{"formula": "K2GeF6", "sg": "P-3m1", "case": "Al on Ge's site, in the growth that favours it most", "xc": "r2SCAN with HSE06 band edges", "remark": "further charges may be stable", "ΔE_f(q = -1) with the Fermi energy at the VBM [eV]": 3.64}
{"formula": "ZnInGaO4 (indium gallium zinc oxide)", "sg": "R3m, No. 160", "case": "Zr_{Ga}, in the growth that favours it most", "xc": "r2SCAN with HSE06 band edges", "remark": "further charges may be stable", "ΔE_f(q = +1) with the Fermi energy at the VBM [eV]": -1.84, "ΔE_f(q = 0) with the Fermi energy at the VBM [eV]": 1.14}
{"formula": "ilmenite-type SnTiO3", "case": "N_{O}, in the growth that favours it most", "xc": "r2SCAN+rVV10 with HSE06 band edges", "ΔE_f(q = 0) with the Fermi energy at the VBM [eV]": 2.20, "ΔE_f(q = -1) with the Fermi energy at the VBM [eV]": 2.21}
{"formula": "MgSnP2", "sg": "I-42d", "case": "Mg vacancy, in the growth that favours it most", "xc": "r2SCAN with HSE06 band edges", "remark": "further charges may be stable", "ΔE_f(q = +1) with the Fermi energy at the VBM [eV]": 1.94, "ΔE_f(q = 0) with the Fermi energy at the VBM [eV]": 2.80, "ΔE_f(q = -2) with the Fermi energy at the VBM [eV]": 4.78}
{"formula": "Rb2Hg3S4 (rubidium mercury sulfide)", "sg": "Ibam, No. 72", "case": "Hg_{i}, in the growth that favours it most", "xc": "r2SCAN+rVV10 with HSE06 band edges", "remark": "further charges may be stable", "ΔE_f(q = +2) with the Fermi energy at the VBM [eV]": -1.05, "ΔE_f(q = 0) with the Fermi energy at the VBM [eV]": 2.06}
{"formula": "C12H12CaN2O8", "sg": "P21/c", "case": "C vacancy, site 4e at 0.28 0.58 0.06, in equilibrium with the phases into which the crystal would decompose", "xc": "r2SCAN+rVV10 with HSE06 band edges", "ΔE_f(q = +1) with the Fermi energy at the VBM [eV]": 1.83, "ΔE_f(q = 0) with the Fermi energy at the VBM [eV]": 2.23, "ΔE_f(q = -1) with the Fermi energy at the VBM [eV]": 4.73, "ΔE_f(q = -2) with the Fermi energy at the VBM [eV]": 9.34}
{"formula": "ordered Mg0.8Zn0.2Se", "sg": "R3m, No. 160", "case": "N_{Se}, site 3a at 0 0 0.75, in the growth that favours it most", "xc": "r2SCAN+rVV10 with HSE06 band edges", "remark": "further charges may be stable", "ΔE_f(q = +2) with the Fermi energy at the VBM [eV]": 2.72, "ΔE_f(q = +1) with the Fermi energy at the VBM [eV]": 2.73, "ΔE_f(q = 0) with the Fermi energy at the VBM [eV]": 2.42, "ΔE_f(q = -1) with the Fermi energy at the VBM [eV]": 3.16}
{"formula": "brannerite-type ZnV2O6", "sg": "C2/m", "case": "interstitial Zn, in the growth that favours it most", "xc": "r2SCAN with HSE06 band edges", "remark": "further charges may be stable", "ΔE_f(q = +2) with the Fermi energy at the VBM [eV]": -3.12, "ΔE_f(q = +1) with the Fermi energy at the VBM [eV]": -0.61}
{"formula": "yttrium aluminum garnet (Y3Al5O12)", "case": "N_{O}, in the growth that favours it most", "xc": "r2SCAN with HSE06 band edges", "ΔE_f(q = +3) with the Fermi energy at the VBM [eV]": -1.35, "ΔE_f(q = +2) with the Fermi energy at the VBM [eV]": -0.69, "ΔE_f(q = 0) with the Fermi energy at the VBM [eV]": 2.41, "ΔE_f(q = -1) with the Fermi energy at the VBM [eV]": 5.26}
{"formula": "MgSrBaSi2O7", "sg": "P21, No. 4", "case": "La_{Sr}, in the growth that favours it most", "xc": "r2SCAN with HSE06 band edges", "remark": "further charges may be stable", "ΔE_f(q = +1) with the Fermi energy at the VBM [eV]": -4.21}
{"formula": "RbPaS3 (rubidium protactinium sulfide)", "sg": "Pm-3m, No. 221", "case": "H_{i}, in the growth that favours it most", "xc": "r2SCAN+rVV10 with HSE06 band edges", "ΔE_f(q = +1) with the Fermi energy at the VBM [eV]": 0.18, "ΔE_f(q = 0) with the Fermi energy at the VBM [eV]": 1.79, "ΔE_f(q = -1) with the Fermi energy at the VBM [eV]": 3.43}
{"formula": "PtSi3As2", "sg": "P1, No. 1", "case": "S_{As}, site 1a at 0.94 0.56 0.59, in the growth that favours it most", "xc": "r2SCAN with HSE06 band edges", "remark": "further charges may be stable", "ΔE_f(q = +1) with the Fermi energy at the VBM [eV]": 0.28, "ΔE_f(q = 0) with the Fermi energy at the VBM [eV]": 1.03}
{"formula": "CdPtGeO5", "sg": "C2/c", "case": "In on Cd's site, in equilibrium with the phases into which the crystal would decompose", "xc": "r2SCAN with HSE06 band edges", "remark": "further charges may be stable", "ΔE_f(q = +1) with the Fermi energy at the VBM [eV]": 0.52, "ΔE_f(q = 0) with the Fermi energy at the VBM [eV]": 2.33}
{"formula": "Be2Te7Cl6", "sg": "Pnnm, No. 58", "case": "Se_{Cl}, site 8h at 0.14 0.15 0.15, in equilibrium with the phases into which the crystal would decompose", "xc": "r2SCAN+rVV10 with HSE06 band edges", "ΔE_f(q = +1) with the Fermi energy at the VBM [eV]": 0.76, "ΔE_f(q = 0) with the Fermi energy at the VBM [eV]": 1.18, "ΔE_f(q = -1) with the Fermi energy at the VBM [eV]": 1.71}
{"formula": "ordered Hf0.75Zr0.25O2", "sg": "P1, No. 1", "case": "V_{Zr}, in the growth that favours it most", "xc": "r2SCAN with HSE06 band edges", "ΔE_f(q = +1) with the Fermi energy at the VBM [eV]": 5.59, "ΔE_f(q = 0) with the Fermi energy at the VBM [eV]": 6.76, "ΔE_f(q = -1) with the Fermi energy at the VBM [eV]": 8.19, "ΔE_f(q = -2) with the Fermi energy at the VBM [eV]": 9.85, "ΔE_f(q = -3) with the Fermi energy at the VBM [eV]": 11.58, "ΔE_f(q = -4) with the Fermi energy at the VBM [eV]": 13.44}
{"formula": "Hg2ZnTe3 (mercury zinc telluride)", "sg": "Cc, No. 9", "case": "Dy_{Hg}, site 4a at 0 0.08 0, in the growth that favours it most", "xc": "r2SCAN+rVV10 with HSE06 band edges", "ΔE_f(q = +1) with the Fermi energy at the VBM [eV]": 0.87, "ΔE_f(q = 0) with the Fermi energy at the VBM [eV]": 1.53}
{"formula": "BaSr4Au2O8 (barium strontium gold oxide)", "sg": "I4/mmm, No. 139", "case": "O_{i}, in the growth that favours it most", "xc": "r2SCAN with HSE06 band edges", "ΔE_f(q = 0) with the Fermi energy at the VBM [eV]": 2.29, "ΔE_f(q = -1) with the Fermi energy at the VBM [eV]": 2.73, "ΔE_f(q = -2) with the Fermi energy at the VBM [eV]": 4.44}
{"formula": "Ca3Ge2P4", "sg": "P21/c, No. 14", "case": "O_{P}, site 4e at 0.0 0.56 0.75, in the growth that favours it most", "xc": "r2SCAN with HSE06 band edges", "ΔE_f(q = +1) with the Fermi energy at the VBM [eV]": 1.05, "ΔE_f(q = 0) with the Fermi energy at the VBM [eV]": 2.28, "ΔE_f(q = -1) with the Fermi energy at the VBM [eV]": 2.69}
{"formula": "ZrSnF6 (zirconium tin fluoride)", "sg": "P2/c, No. 13", "case": "F_{i}, in the growth that favours it most", "xc": "r2SCAN+rVV10 with HSE06 band edges", "ΔE_f(q = +1) with the Fermi energy at the VBM [eV]": 0.00, "ΔE_f(q = 0) with the Fermi energy at the VBM [eV]": 2.46, "ΔE_f(q = -1) with the Fermi energy at the VBM [eV]": 3.57}
{"formula": "TlSbP2Se6", "sg": "P21, No. 4", "case": "S_{Se}, site 2a at 0.34 0.41 0.99, in the growth that favours it most", "xc": "r2SCAN+rVV10 with HSE06 band edges", "remark": "further charges may be stable", "ΔE_f(q = 0) with the Fermi energy at the VBM [eV]": -0.04}
{"formula": "Dy2OS2", "sg": "Pnma, No. 62", "case": "V_{Dy}, site 4c at 0.16 0.25 0.76, in the growth that favours it most", "xc": "r2SCAN with HSE06 band edges", "remark": "further charges may be stable", "ΔE_f(q = +3) with the Fermi energy at the VBM [eV]": 1.20, "ΔE_f(q = +2) with the Fermi energy at the VBM [eV]": 1.86, "ΔE_f(q = +1) with the Fermi energy at the VBM [eV]": 2.16, "ΔE_f(q = 0) with the Fermi energy at the VBM [eV]": 3.80, "ΔE_f(q = -1) with the Fermi energy at the VBM [eV]": 4.66, "ΔE_f(q = -3) with the Fermi energy at the VBM [eV]": 6.84}
{"formula": "zinc-blende ZnSe", "sg": "F-43m", "case": "W on Zn's site, in the growth that favours it most", "xc": "r2SCAN with HSE06 band edges", "ΔE_f(q = +4) with the Fermi energy at the VBM [eV]": 1.65, "ΔE_f(q = +3) with the Fermi energy at the VBM [eV]": 1.21, "ΔE_f(q = +2) with the Fermi energy at the VBM [eV]": 1.02, "ΔE_f(q = +1) with the Fermi energy at the VBM [eV]": 2.27, "ΔE_f(q = 0) with the Fermi energy at the VBM [eV]": 4.25, "ΔE_f(q = -1) with the Fermi energy at the VBM [eV]": 7.19}
{"formula": "stibiocolumbite (NbSbO4)", "case": "O_{i}, in the growth that favours it most", "xc": "r2SCAN with HSE06 band edges", "remark": "further charges may be stable", "ΔE_f(q = 0) with the Fermi energy at the VBM [eV]": 1.91, "ΔE_f(q = -2) with the Fermi energy at the VBM [eV]": 5.82}
{"formula": "La6WO12 (lanthanum tungsten oxide)", "sg": "R-3, No. 148", "case": "O_{i}, in the growth that favours it most", "xc": "r2SCAN with HSE06 band edges", "ΔE_f(q = +2) with the Fermi energy at the VBM [eV]": 0.09, "ΔE_f(q = +1) with the Fermi energy at the VBM [eV]": 1.17, "ΔE_f(q = 0) with the Fermi energy at the VBM [eV]": 2.02, "ΔE_f(q = -1) with the Fermi energy at the VBM [eV]": 4.19, "ΔE_f(q = -2) with the Fermi energy at the VBM [eV]": 5.69}